formula, space group, theory, result
LaNiAs, No. 194, PBEsol+DMFT, Sommerfeld coefficient 3.066 mJ/(mol K²)
ScTi2Pt2In3, Amm2, DFT-r2SCAN, E_above_hull 14 meV/atom; atomization energy per atom 4.73 eV atom⁻¹; DOS(E_F) 0.47 per eV per atom; band-structure Sommerfeld coefficient γ_band 8.96 mJ/(mol K²); calculated density 9.66 g/cm3; heat of formation with spin-orbit effects included -0.728 eV atom⁻¹
orthorhombic TmRh4B4, -, DFT-r2SCAN, E_above_hull 15 meV/atom; DOS(E_F) 0.40 per eV per atom; band-structure Sommerfeld coefficient γ_band 8.55 mJ/(mol K²); calculated density 10.04 g/cm3
CoRh, No. 51, DFT-r2SCAN, E_above_hull 32 meV/atom; atomization energy per atom 5.08 eV atom⁻¹; DOS(E_F) 0.75 per eV per atom; band-structure Sommerfeld coefficient γ_band 3.54 mJ/(mol K²); calculated density 10.69 g/cm3